Simulation summary

According to r2SCAN+D3(BJ), V3TaTe8 (R-3m) has a formation enthalpy of -0.43 eV per atom.

At the LDA level, SnCa2GeS4 (P2/m) (at the lattice parameters of Ca2SnGeSe4) (remark: without LO-TO splitting) shows a highest phonon wavenumber at q = 0 (without LO–TO splitting) of 233 cm-1.

At the rigid-ion Morse (force field) level, cubic perovskite SrSiO3 (-1.6% uniaxial deformation along [110]) shows an E_strain of 1.955 meV atom⁻¹ and an applied uniaxial stress (σ > 0 for tension) of -3.811 GPa.

At the r²SCAN level, BiCu2O4 (I41/a) shows a mean Bader basin volume V_Bader of Bi of 16.3 Å^3, a mean Bader basin volume V_Bader of Cu of 9.5 Å^3 and a mean Bader basin volume V_Bader of O of 11.4 Å^3.

At the r²SCAN level, UFeSi (Pnma) shows a computed band-gap energy of 0.00 eV.

At the r²SCAN level, AuFeSb4 (P2_1/c) shows an electronic density of states at the Fermi level N(E_F) of 0.40 per eV per atom.

At the r2SCAN+rVV10 level, CH4O7P2Pu (P-1) shows a single-crystal elastic constant C44 of 29.0 GPa, a single-crystal elastic constant C55 of 29.4 GPa, a single-crystal elastic constant C66 of 29.4 GPa, a single-crystal elastic constant C14 of 5.4 GPa, a single-crystal elastic constant C15 of -6.1 GPa and a single-crystal elastic constant C16 of -13.6 GPa.

At the r²SCAN level, a (001)-oriented surface of LaSbO4 (P2_1/c) (top layer O, then LaO) shows a computed electronic band gap of the surface of 3.57 eV.